Computed values

- Ba₅Ge₂Sb [I4/mcm]: r2SCAN number of electrons per f.u. not assigned to any atom 0.19
- HO₁₀P₃PrRb [P-1]: r2SCAN (remark: 4f levels left out) calculated slope of the minimum direct gap vs. ln(V/V_0) -3.57 eV, bulk modulus of elasticity 33.8 GPa
- Ca2TiSnSi2O10 [P-1], N on O's site, site 2i at 0.1 0.68 0.87: r2SCAN with HSE06 band edges (remark: further charges may be stable) spectral width of the emission at room temperature (e⁻ capture, initial q = 0) 0.81 eV
- La₃MgSc [C2/m]: r2SCAN elastic stiffness C11 33.0 GPa, elastic stiffness C12 16.2 GPa, elastic stiffness C13 23.9 GPa, elastic stiffness C22 42.9 GPa, elastic stiffness C23 7.1 GPa, elastic stiffness C33 58.7 GPa
- Nb₄NiPdS₈ [P-1]: r2SCAN calculated band gap 0.00 eV
- BaGa₃Ru₂ [Cmcm]: r2SCAN volume per atom 19.7 Å^3/atom
- GePS [Pnna], at 600 K: r2SCAN+rVV10 lattice thermal conductivity κ_L of an individual 100 nm crystallite along the a axis 3.3 W/m-K, single-grain lattice thermal conductivity κ_l (b axis, 100 nm grain) 3.9 W/m-K, phonon thermal conductivity in the c direction inside one 100 nm grain 0.42 W/m-K
- Ag₂BGaS₄ [I-4]: PBEsol+D3 calculated band gap 1.83 eV